First-principles data

* Ag4TiTeS3 (space group Cm): HSE06 mean distance from Te to its 5 nearest neighbours 2.768 Å, mean distance from S to its 5 nearest neighbours 2.530 Å